Computed values

At the r2SCAN+D3(BJ) level, ordered ZrS0.5Se0.5Te [P3m1, no. 156] (uniaxial [11-20] strain of -0.5%) shows a lowest optical phonon frequency at Γ (imaginary shown as negative) of 23.82 cm⁻¹. At the PBEsol level, GaAlIn2Sb4 [Cm] shows a lowest optical phonon frequency at Γ (imaginary shown as negative) of 33.59 cm⁻¹. According to r2SCAN, Cu2AlGaTe4 [I-4] has a lowest optical phonon frequency at Γ (imaginary shown as negative) of 60.60 cm⁻¹. At the r2SCAN level, Ti4Al3 [P6/mmm] (+4.5% shear strain between [1-100] and [0001]) shows a lowest optical phonon frequency at Γ (imaginary shown as negative) of 162.3 cm⁻¹.